Simulation summary

La₂RuIrB₂N₂ in P-4m2, tetragonal / r2SCAN / worst-axis resistivity scaling figure of merit ρ0 × λ 62.1 ×10⁻¹⁶ Ω m²
Ca₈IrBi₂ in C2/m, monoclinic / r2SCAN / worst-axis resistivity scaling figure of merit ρ0 × λ 86.8 ×10⁻¹⁶ Ω m² / transport spin polarization 30 %
PdPtCuAl in Pmmm, orthorhombic / r2SCAN / worst-axis resistivity scaling figure of merit ρ0 × λ 26.4 ×10⁻¹⁶ Ω m²
Ni₂IrZnB in P4/mmm, tetragonal / r2SCAN / worst-axis resistivity scaling figure of merit ρ0 × λ 67.7 ×10⁻¹⁶ Ω m²
La₅In₄Ge in P4/mmm, tetragonal / r2SCAN / worst-axis resistivity scaling figure of merit ρ0 × λ 41.5 ×10⁻¹⁶ Ω m²
Ba₆IrO₂ in C2/c, monoclinic / r2SCAN+rVV10 / worst-axis resistivity scaling figure of merit ρ0 × λ 91.4 ×10⁻¹⁶ Ω m² / transport spin polarization 8 %
SrMg5Sn3 in Cmcm / r2SCAN / worst-axis resistivity scaling figure of merit ρ0 × λ 222 ×10⁻¹⁶ Ω m²
SrPdSn6 in Amm2 / r2SCAN / worst-axis resistivity scaling figure of merit ρ0 × λ 23.0 ×10⁻¹⁶ Ω m²